Formula	Space group	System	Theory	Remark	Magnetization M [μB per atom]
6H-BaTiO3	-	-	HSE06	-	0.00
SrCr(PO4)2	P-1	-	r2SCAN+U	-	0.17
orthorhombic MgZn4S5	Cmc2_1	-	r2SCAN	-	0.00
RbNiO2	Pbca	-	r2SCAN+U	-	0.00
Ti4AlC3	P63/mmc	-	r2SCAN	-	0.00
trigonal MgBe25Te26	P3	-	r2SCAN	-	0.00
CrSbS3	Pnma	-	HSE12	-	0.60
RuFeIr6	P4/mmm	-	PBEsol	-	0.00
FeV16O41	Pmm2	-	r2SCAN+U+rVV10	-	0.00
body-centered cubic Ba	-	-	r2SCAN	-	0.00
monoclinic BiAlRuTe5	C2/m	-	r2SCAN+rVV10	-	0.00
La3Cr2N6	I4/mmm	spins alternating (110) planes	r2SCAN	-	0.00
tetragonal BaCrF4	I4/mcm	-	r2SCAN+U	-	0.67
trigonal NaCa2	P-3m1	-	r2SCAN	the magnetic order is undecided	0.05
tetragonal Pb8Te	I4/mmm	-	r2SCAN	-	0.00
CrPt4	P-1	-	PBEsol+SOC	-	0.00
CaTi4(PO4)6	R-3	-	r2SCAN	-	0.00
monoclinic Ba2BiAmO6	C2/m	-	r2SCAN	-	0.00
tetragonal La2Ni3P4	P-4m2	-	r2SCAN	-	0.00
monoclinic LiBaCoF6	P2_1/c	-	r2SCAN+U	-	0.00
Cr2(SO4)3	R-3	-	r2SCANh	in its own antiferromagnetic order	0.00
Ge2TaSe4	P3m1	-	r2SCAN+rVV10	the magnetic order is undecided	0.09
triclinic ZnNi9O10	P-1	-	HSE06	-	0.10
tetragonal CeRh2Si2	I4/mmm	-	r2SCAN	-	0.00
triclinic AgTcH2Cl8	P-1	-	r2SCAN+rVV10	-	0.00
monoclinic RbNa7Co2O6	C2/m	-	r2SCAN+U	-	0.00
W5Co	Cmmm	-2.25% uniaxial strain along [100]	HSE06	-	0.42
BaSrRe2O6	Fm-3m	-	HSE06	-	0.00
orthorhombic Ni2Cu	Immm	-	r2SCAN	-	0.42
ScVWO7	C2/m	-	r2SCAN+rVV10	-	0.00
orthorhombic Cd3ZnS4	Pmn2_1	-	r2SCAN	-	0.00
monoclinic ZrTa2C2	Cm	-	r2SCAN	-	0.00